DFT results

r2SCAN meta-GGA run on AgZn2F5 in Cmcm finished: highest polar LO phonon frequency = 487 cm⁻¹
r2SCAN meta-GGA run on GaF3 in Cmcm finished: highest polar LO phonon frequency = 661 cm⁻¹
r²SCAN and r²SCAN+rVV10 run on SrCa2Bi2 in P-3m1 finished: highest polar LO phonon frequency = 188 cm⁻¹
r²SCAN+U and HSE06 run on Co2V2O7 in C2/m finished: highest polar LO phonon frequency = 1025 cm⁻¹